Simulation summary

Crystal; Symmetry; Functional; Remark; Result
TaWV2C4; C2/m; BEEF-vdW; -; "unit-cell volume (16 atoms) 159.9 Å³; volume per atom 9.995 Å³"
L10 AuCu; P4/mmm; MACE-MPA-0 (machine-learned potential); -; "unit-cell volume (2 atoms) 30.21 Å³; volume per atom 15.11 Å³"
IrPdGe; P-62m; MS2; -; unit-cell volume (Z = 3) 133.3 Å³
Si2CGe; P3m1; GGA-PBEsol; -; "unit-cell volume 121.1 Å³; number of formula units Z 2; volume per atom 15.14 Å³"
NbPt3S6Se2; P2/m; PBE+D3(BJ); -; "unit-cell volume 224.6 Å³; number of formula units Z 1"
A15 Nb3Pb; Pm-3n; vdW-DF2; -; unit-cell volume (Z = 2) 166.2 Å³
Ta16AgC8As7; P-6m2; r²SCAN; -; "unit-cell volume 456.0 Å³; number of formula units Z 1; volume per atom 14.25 Å³"
Sn2CSi; R3m; PET-OMAD-S (machine-learned potential); -; unit-cell volume (hexagonal axes, 12 atoms) 250.1 Å³
SnNiPF; P4/mmm; GGA-PBE; -; "unit-cell volume (4 atoms) 69.51 Å³; volume per atom 17.38 Å³"
LiLaSn2O6; Pmm2; DFT-LDA; -; unit-cell volume (10 atoms) 129.5 Å³
Pd2Te; Ama2; r2SCAN+rVV10; -; "unit-cell volume (Z = 4) 234.7 Å³; volume per atom 19.56 Å³"
InAl3P3As; Pmm2; GGA-PBEsol; -; "unit-cell volume 177.4 Å³; number of atoms in the cell 8"
orthorhombic SrCuO2; -; GGA-PBE; -; "unit-cell volume 236.0 Å³; number of atoms in the cell 16"
HfGeO4; I4_1/amd; r²SCAN; -; unit-cell volume (Z = 4) 278.5 Å³
Ga4Al3Sb4As3; Imm2; GGA-PBEsol; -; unit-cell volume (Z = 2) 733.2 Å³
ZrPtSe4; P2/m; PBE+D3(BJ); -; "unit-cell volume 133.2 Å³; number of atoms in the cell 6"
Cd3SnS2Se2; Pmm2; PET-OMat-S (machine-learned potential); -; "unit-cell volume 185.8 Å³; number of formula units Z 1"
MnTaSe3; P2_1/m; r2SCAN+rVV10; doubtful: it relaxed to a cell whose proportions differ from the given one's by over 8%; unit-cell volume (10 atoms) 207.4 Å³
TaNbP2; Cm; r2SCAN+SOC; -; "unit-cell volume 253.6 Å³; number of formula units Z 4"
Ba3Pd2Pt7; R-3m; r²SCAN; -; "unit-cell volume (hexagonal axes) 728.6 Å³; number of formula units Z 3"
Ir5CoAl6; Cmmm; r²SCAN; -; "unit-cell volume 315.8 Å³; number of atoms in the cell 24; volume per atom 13.16 Å³"
LuMn4As2; P42/mnm; GGA-PBE; -; "unit-cell volume 200.3 Å³; number of formula units Z 2; volume per atom 14.31 Å³"
Pb3MgSe4; R-3m; GFN1-xTB (tight binding); -; unit-cell volume (hexagonal axes, Z = 3) 588.0 Å³
Li2CdSnS3Se; Cm; mBEEF; -; "unit-cell volume (Z = 2) 377.2 Å³; volume per atom 23.58 Å³"